When Sc6RhZn5 intermetallic (space group Cmmm) is calculated with r2SCAN, the imaginary part of the dielectric constant due to interband transitions at 0.5 eV is 60, the imaginary part of the dielectric constant due to interband transitions at 0.75 eV is 22, the imaginary part of the dielectric constant due to interband transitions at 1 eV is 21, the imaginary part of the dielectric constant due to interband transitions at 1.25 eV is 18, the imaginary part of the dielectric constant due to interband transitions at 1.5 eV is 17 and the imaginary part of the dielectric constant due to interband transitions at 2 eV is 14.